Simulation summary

formula; symmetry; functional; remark; result
AgAu; R3̄m, #166; DFT (r2SCAN); -; "unit cell volume (hexagonal axes) 104.3 Å³; number of formula units Z 3"
Ti2Mn3Si; P63/mmc; DFT-PBEsol; -; unit cell volume (12 atoms) 148.4 Å³
AlMo₄TaW₂; R3̄m, #166; PET-OMat-S (machine-learned potential); -; unit cell volume (hexagonal axes, Z = 3) 384.5 Å³
fcc H₂Np; -; DFT (LDA); not the ground state; unit cell volume (12 atoms) 131.9 Å³
N₈Si₅Zr; Pm, #6; DFT-PBEsol; -; unit cell volume (14 atoms) 160.7 Å³
hexagonal ZrO; P-62m; BLYP; -; "unit cell volume 81.59 Å³; number of formula units Z 3"
Ga2AlBN4; Pm; DFT-PBEsol; -; "unit cell volume 76.97 Å³; number of atoms in the cell 8"
BeCdP₄Si₂; I4̄, #82; hybrid DFT (HSE06); -; unit cell volume (Z = 2) 301.6 Å³
AsCdK₄P; R3m, #160; r²SCAN+rVV10; -; "unit cell volume (hexagonal axes) 765.9 Å³; number of formula units Z 3"
GaRh₂Ti; C2/m, #12; DFT (r2SCAN); -; "unit cell volume 225.3 Å³; number of atoms in the cell 16"
TcSi15C16; I-43m; DFT (r2SCAN); -; "unit cell volume 673.9 Å³; number of atoms in the cell 64; volume per atom 10.53 Å³"
Ti6AlSnC2; Fm-3m; MACE-MPA-0 (machine-learned potential); -; "unit cell volume 586.4 Å³; number of atoms in the cell 40"